Calculated properties

According to r2SCAN+rVV10, RbTl2ScBr6 (rubidium thallium scandium bromide) in R-3 has an EFG V_zz (Rb) of 3.66 ×10²¹ V/m², an EFG asymmetry (Rb) of 0.00, a magnitude of e²qQ/h at the Rb site of 11.8 MHz, a highest NQR transition frequency for Rb of 5.91 MHz, an EFG V_zz (Tl) of 1.80 ×10²¹ V/m² and an EFG asymmetry (Tl) of 0.00. According to DFT-r2SCAN, He_i diffusion in α-quartz GeO2 (net charge 0) (remark: this method missed its lab check) has a diffusion barrier along [0 0 1] of 0.16 eV. At the DFT-HSE06 level, the H_i defect in melt-quenched amorphous O71.43Ta28.57 (mean over sites) (remark: this method failed its lab check; a learned potential made the glass; only 6 of 12 sites gave a value) shows a Hubbard correlation energy U_eff of the center with charge 0 of -1.17 eV. According to DFT-r2SCAN, CNb3Sb in Cmcm has an elastic stiffness constant C44 of 57.9 GPa, an elastic stiffness constant C55 of 90.3 GPa and an elastic stiffness constant C66 of 117 GPa. According to r2SCAN+rVV10, PdHfTe2 (palladium hafnium telluride) in P2_1/c has an EFG V_zz (Hf) of -18.4 ×10²¹ V/m², an EFG asymmetry (Hf) of 0.97, a magnitude of e²qQ/h at the Hf site of 1499 MHz and a highest NQR transition frequency for Hf of 289 MHz. According to r2SCAN+U, Ba2MnO6Te in Fm-3m has a magnetic moment of 0.00 μ_B/atom. According to r2SCAN with HSE06 band edges, the V_Se defect in pyrite-type FeSe2 has a number of unpaired spins in charge state +1 of 3 and a number of unpaired spins in charge state 0 of 0.00. According to DFT-r2SCAN, BrCu2Ga4IS6 in P1 (at 1.5 GPa) (remark: doubtful: two programs disagree under PBEsol) has a hole eff. mass (directional harmonic avg.) of 1.145 m_0. According to DFT-r2SCAN, the Hf-Pd-Cu-Al compound Hf3PdCu2Al3 in P-62m has a shear modulus G of 81.3 GPa, a Young's modulus E of 206 GPa, a Poisson ratio (ν) of 0.27, a calculated density of 9.52 g/cm³, a bulk modulus under hydrostatic loading of 147 GPa and a universal anisotropy index (5G_V/G_R + K_V/K_R − 6) of 0.36. According to r2SCAN with HSE06 band edges, the Y_Ca defect in Ca4NiO6 (calcium nickel oxide) in R-3c (site 18e at 0.37 0 0.25) (remark: further charges may be stable) has an E(0/+) - E_VBM of 2.12 eV and an E_CBM - E(0/+) of 0.92 eV. At the r2SCAN+rVV10 level, the (001) surface of ThSe2 in Pnma (ending in Se over Th, from the bulk band edges) shows a surface electron affinity (EA) of 3.90 eV. According to r2SCAN+rVV10, a Co2Al9(101)/Cu2HgSiSe4(110) junction (remark: this method failed a lab check: work of separation) has a separation work of 1.08 J/m².